compound & symmetry & case & functional & remark & result \\
\hline
Hg2SnSiP4 & I-4 & - & HSE06+SOC & - & thermoelectric power of the undoped crystal parallel to the a axis at 900 K -444 μV/K; thermopower S (undoped, c direction, 900 K) -394 μV/K \\
Hg2Ta3Se6 & P3m1 & - & DFT (PBEsol) & - & ΔH_f -0.66 eV/atom \\
CaSeO4 & I41/amd & - & PET-OMAD-S (machine-learned potential) & without LO-TO splitting & maximum zone-center phonon frequency (no LO-TO splitting) 870 1/cm \\
Sr5CaS6 & C2/m & evaluated at temperature T = 300 K & r2SCAN+rVV10 & - & frequency at 50% cumulative lattice thermal conductivity for 100 nm grains 76 1/cm; frequency at 90% cumulative lattice thermal conductivity for 100 nm grains 147 1/cm \\
ScHf4Rh5 & P4/mmm & (110) surface, 4.6 Å film & r2SCAN meta-GGA & - & mean nearest-neighbour distance 2.615 angstrom; separation of the film's two opposite outermost atomic planes 2.328 angstrom; smallest interatomic separation 2.582 angstrom \\
NbVPt6 & P4/mmm & - & r2SCAN meta-GGA & - & cell volume per atom 15.3 Å^3/atom \\
Y4AsTe3 & Cmmm & - & r2SCAN+rVV10 & - & interband contribution to ε_2 at 3 eV 4.8; interband contribution to ε_2 at 5 eV 9.7 \\
NbRh5In4 & P4/mmm & - & r2SCAN meta-GGA & - & Bader partial charge averaged over Nb sites 1.25 e; Bader partial charge averaged over Rh sites -0.78 e; Bader partial charge averaged over In sites 0.66 e \\
amorphous-SiO2/mostly crystalline HfO2 interface with an oxide layer of Ba and W in a 50:50 ratio & - & - & r2SCAN meta-GGA & a learned potential made the glass & gate threshold voltage shift -0.804 V; added stack thickness Δt 3.689 angstrom; excess energy per cation over the crystalline oxide -1.154 eV \\
VSTe & R-3m & - & r2SCAN+D3(BJ) & - & ΔH_f -0.78 eV/atom \\
Ta2Mo5Co & Pmmm & - & HISS & - & cell volume per atom 15.5 Å^3/atom \\
La4Sn5Ge2 & P2/m & - & r2SCAN meta-GGA & - & electronic DOS at the Fermi energy 0.39 per eV per atom \\
Mg4NiGa & I422 & - & vdW-DF3-opt1 & - & electronic DOS in a window of about ±0.2 eV centered on the Fermi energy 0.383 states/eV per atom \\
La2Hf2O7 & Cmc21 & holes & HSE06+SOC & The holes are so heavy that they may hop rather than move in bands, which the calculation assumes & maximum PF/τ at room temperature 10 ×10¹⁰ W/(m K² s); maximum PF/τ at 600 K 15 ×10¹⁰ W/(m K² s); maximum PF/τ at 900 K 16 ×10¹⁰ W/(m K² s) \\
FeTiSbO6 & P42nm & - & r2SCAN+U & - & shortest Ti–O bond length 1.94 angstrom; shortest Sb–O bond length 1.98 angstrom; shortest Fe–O bond length 2.02 angstrom \\
C14H20N2O2S & P21 & - & r2SCAN+rVV10 & - & ΔE_hull 162 meV atom⁻¹; atomisation energy per atom 4.61 eV/atom; crystallographic density D_x 1.45 g/cm^3 \\
Ba3V2Se8 & R-3m & electrons & HSE06+SOC & - & 300 K Seebeck coefficient when doped to 1e+18 carriers per cubic centimeter -691 μV/K; 300 K Seebeck coefficient when doped to 1e+19 carriers per cubic centimeter -493 μV/K; 300 K Seebeck coefficient when doped to 1e+20 carriers per cubic centimeter -295 μV/K; 300 K Seebeck coefficient when doped to 1e+21 carriers per cubic centimeter -103 μV/K \\
BaCa2Ga2 & C2/m & - & r2SCAN meta-GGA & - & computed bandgap energy 0.00 eV \\
Na2SnSi2O7 & P-1 & - & r2SCAN+SOC & - & valence-band spin splitting 0.00 meV; coefficient α of the SOC-induced valence-band spin splitting 0.00 eV Å; SOC-induced conduction-band spin splitting 0.00 meV; conduction-band spin-splitting coefficient α 0.00 eV Å \\
VMoCoAgZnSi & Pm & - & r2SCAN meta-GGA & the magnetic order is undecided & magnetization M 0.16 μB per atom \\
SnV2O6 & C2/m & - & r2SCAN meta-GGA & - & B_0 184 GPa \\
Rb2Hg(SeO3)2 & R-3m & - & r2SCAN meta-GGA & - & phonon free energy at 50 K 50 meV atom⁻¹; phonon free energy at 100 K 45 meV atom⁻¹; phonon free energy at 200 K 26 meV atom⁻¹; phonon free energy at 298 K -2 meV atom⁻¹; phonon free energy at 600 K -127 meV atom⁻¹; phonon free energy at 1000 K -348 meV atom⁻¹ \\
C15b HfNi5 & - & (110) slab, outermost layer a half layer of Ni, subsurface HfNi3 & r2SCAN meta-GGA & - & half the trace of the surface stress tensor (tensile positive) 2.0 N/m \\
KMo3S3 & P63/m & - & r2SCAN+SOC & The undoped crystal's own electrons and holes change the coefficient by 10 μV/K or more up to 10²⁰ per cm³ at 300 K, up to 10²⁰ at 600 K and up to 10²⁰ at 900 K, and the second set's often at heavier doping and lower temperature too. Those values, of which some even have their sign reversed, hang on the overlap, and on giving electrons and holes the same relaxation time. r2SCAN can close a real gap. HSE06 gives these bands no gap & intrinsic thermopower at 600 K with a scattering rate proportional to the density of states -5 μV/K; intrinsic thermopower at 900 K with a scattering rate proportional to the density of states -2 μV/K \\